When Rh4Si4Zr3 (space group Immm) is calculated with DFT (r2SCAN), the shear modulus is 96.1 GPa, the Young's modulus is 248 GPa, the Poisson ratio is 0.29, the density is 7.71 g/cm³, the hydrostatic bulk modulus is 198 GPa and the universal anisotropy index is 0.23.
When MgRu5Sc6 (space group Immm) is calculated with DFT (r2SCAN), the permittivity at 633 nm (ε1) is 1.5 and the permittivity at 633 nm (ε2) is 15.
When the (041) face of Ba4InIrO8 (space group Cmmm) (outermost layer BaO, subsurface In and 2 O, from the bulk band edges) is calculated with DFT (r2SCAN), the surface ionization energy is 3.46 eV.
When the Sr(In) defect in double perovskite InO6Sr2Ta is calculated with r2SCAN with HSE06 band edges (remark: further charges may be stable), the emission width at 300 K (electron capture at charge 0) is 0.76 eV.